Calculated properties

hexagonal CaPtGa (space group P63/mmc) | r²SCAN | calcium electric field gradient (Vzz) -1.52 ×10²¹ V/m² | ηQ(Ca) 0.00 | magnitude of the Ca quadrupole coupling constant 1.50 MHz | frequency of the uppermost Ca NQR line 0.321 MHz | gallium electric field gradient (Vzz) 15.9 ×10²¹ V/m² | ηQ(Ga) 0.00
tetragonal EuRuB (space group P4/nmm) | r2SCAN+rVV10 | europium electric field gradient (Vzz) -10.8 ×10²¹ V/m² | ηQ(Eu) 0.00 | magnitude of the Eu quadrupole coupling constant 236 MHz | frequency of the uppermost Eu NQR line 70.7 MHz | ruthenium electric field gradient (Vzz) 17.1 ×10²¹ V/m² | ηQ(Ru) 0.00
Lu2MnS4 thiospinel | r²SCAN | lutetium electric field gradient (Vzz) 1.22 ×10²¹ V/m² | ηQ(Lu) 0.01 | magnitude of the Lu quadrupole coupling constant 103 MHz | frequency of the uppermost Lu NQR line 22.1 MHz | manganese electric field gradient (Vzz) 0.00 ×10²¹ V/m² | sulfur electric field gradient (Vzz) 3.59 ×10²¹ V/m²
trigonal KCrW2O8 (space group P-3m1) | r2SCAN+U | potassium electric field gradient (Vzz) -2.70 ×10²¹ V/m² | ηQ(K) 0.00 | magnitude of the K quadrupole coupling constant 3.94 MHz | frequency of the uppermost K NQR line 1.97 MHz | chromium electric field gradient (Vzz) -0.28 ×10²¹ V/m² | ηQ(Cr) 0.15
CsCu2MoBr8 (space group C2/m) | r2SCAN+U+rVV10 | cesium electric field gradient (Vzz) -5.27 ×10²¹ V/m² | ηQ(Cs) 0.74 | magnitude of the Cs quadrupole coupling constant 0.437 MHz | frequency of the uppermost Cs NQR line 0.088 MHz | copper electric field gradient (Vzz) 10.8 ×10²¹ V/m² | ηQ(Cu) 0.71
trigonal MgZr2Cu3 (space group P-3m1) | r²SCAN | magnesium electric field gradient (Vzz) 0.22 ×10²¹ V/m² | ηQ(Mg) 0.00 | magnitude of the Mg quadrupole coupling constant 1.07 MHz | frequency of the uppermost Mg NQR line 0.320 MHz
orthorhombic CoNiPt2 (space group Cmmm) | r²SCAN | cobalt electric field gradient (Vzz) 6.20 ×10²¹ V/m² | magnitude of the Co quadrupole coupling constant 63.0 MHz | frequency of the uppermost Co NQR line 13.4 MHz | nickel electric field gradient (Vzz) -1.77 ×10²¹ V/m²
orthorhombic Mg3NiPt2 (space group Cmmm) | r²SCAN | nickel electric field gradient (Vzz) 1.94 ×10²¹ V/m² | ηQ(Ni) 0.07 | magnitude of the Ni quadrupole coupling constant 7.59 MHz | frequency of the uppermost Ni NQR line 3.80 MHz